Simulation summary

formula & space group & system & functional & remark & result \\
\hline
CrN$_4$Y$_2$ & P2$_1$/m, #11 & electrons in the conduction band & HSE06 + spin-orbit coupling & - & Seebeck coefficient at 600 K (doping 1e+18 per cm³) -663 μV/K; Seebeck coefficient at 600 K (doping 1e+19 per cm³) -465 μV/K; Seebeck coefficient at 600 K (doping 1e+20 per cm³) -268 μV/K; Seebeck coefficient at 600 K (doping 1e+21 per cm³) -90 μV/K \\
SnGe2Si & I-42d & interstitial Al & a hydrogen-like model (on r²SCAN's band mass) & a hydrogen-like estimate & defect's donor level, below the conduction-band bottom 0.01 eV; defect's deepest level, from the nearer band edge 0.01 eV \\